Simulation summary

With DFT-PBE, we obtain for CaF2-type CoSi2 a unit-cell volume of 153.8 Å³ and a number of atoms in the cell of 12.
Calculations on LuY2AlO6 (P3m1) with DFT-HSE06 yield a unit-cell volume (Z = 1) of 122.3 Å³ and a volume per atom of 12.23 Å³.